[r2SCAN+rVV10] NaSn₂As₃O₁₂ [R3̄]: cell volume (hexagonal axes, Z = 6) = 1515 Å³